When TiSnS2Se2 in P3m1 is calculated with LDA, the volume of the conventional unit cell (Z = 2) is 257.2 Å³.